Calculated properties

| Compound | Symmetry | Theory | Result |
|---|---|---|---|
| B2 PtAl | Pm-3m | r²SCAN | cell volume V 28.81 Å³; number of atoms in the cell 2 |
| Mg2AgCd | Fm-3m | PBEsol | cell volume V (Z = 4) 302.6 Å³ |
| IrPd intermetallic | P4/mmm, no. 123 | PBE | cell volume V 29.64 Å³; number of atoms in the cell 2; volume per atom 14.82 Å³ |
| scandium rhenium carbide (Sc2Re2C3) | C2/m, no. 12 | r²SCAN | cell volume V (14 atoms) 176.7 Å³; volume per atom 12.62 Å³ |
| dimolybdenum carbide | Pnnm, no. 58 | r²SCAN | cell volume V (Z = 2) 74.36 Å³; volume per atom 12.39 Å³ |
| palladium platinum arsenide (PdPt2As2) | R-3m, no. 166 | MS1 | cell volume V (hexagonal axes) 255.3 Å³; number of formula units Z 3; volume per atom 17.02 Å³ |
| LaRh4Hg intermetallic | F-43m, no. 216 | MACE-MPA-0 (machine-learned potential) | cell volume V 445.7 Å³; number of atoms in the cell 24 |
| yttrium copper telluride (YCu3Te3) | R-3, no. 148 | r2SCAN+rVV10 | cell volume V (hexagonal axes, 42 atoms) 982.8 Å³ |